Calculated properties

According to r2SCAN+U, double perovskite Ca2FeOsO6 (P2_1/c, no. 14) has a net moment of 0.20 μB per atom. At the PBEsol level, Ta6PdBi (Cmcm, no. 63) shows a net moment of 0.00 μB per atom. According to r2SCAN, Ca4Ga5As (Immm, no. 71) has a net moment of 0.00 μB per atom. According to r2SCAN, ZrFeB4 (Cmmm, no. 65) has a net moment of 0.00 μB per atom. According to r2SCAN+U, NbV3O10 (P4/n, no. 85) has a net moment of 0.00 μB per atom. At the r2SCAN level, PbSi2O5 (P2_1/c, no. 14) shows a net moment of 0.00 μB per atom. At the r2SCAN level, Ce6S5Cl (C2/m, no. 12) shows a net moment of 0.20 μB per atom. At the r2SCAN level, La8CuGe5 (I-4, no. 82) shows a net moment of 0.00 μB per atom.